Simulation summary

Formula, Space group, Method, Remark, Total magnetic moment [μB per formula unit]
Mn2CoSn, No. 216, r2SCAN meta-GGA, -, 0.00
Ag2Co2AlGaO6, No. 25, GGA-PBE, not the ground state, 6.10
CoPt2Zn, I4/mmm, r2SCAN meta-GGA, -, 2.35
KGdS2, No. 166, HISS, other calculations of this phase find no net moment, 7.0
LiCu3H4, Pmn21, HSE06 hybrid DFT, -, 0.00
Fe4Ni15Si, No. 123, r2SCAN meta-GGA, the magnetic order is undecided, 22.11
Co2NiBe5, No. 123, r2SCAN meta-GGA, the magnetic order is undecided, 0.13
Cr2Se2BrCl, P3m1, r²SCAN+rVV10, -, 6.0